* monoclinic GeSi₅ (space group P2₁/m, #11), (001) surface plane, hydrogen-terminated film, 9.5 Å thick: DFT (LDA) (remark: doubtful: it includes the strain energy of another functional's geometry) surface energy relative to the bulk and H2 molecules 0.105 J/m²